Computed values

| Formula | Symmetry | Theory | Mean Bader basin volume (Cs) [Å³] | Mean Bader basin volume (Re) [Å³] | Mean Bader basin volume (Cl) [Å³] | Mean Bader basin volume (F) [Å³] |
|---|---|---|---|---|---|---|
| Cs2ReCl5F | #107 | r2SCAN+rVV10 | 36.0 | 12.9 | 29.7 | 18.3 |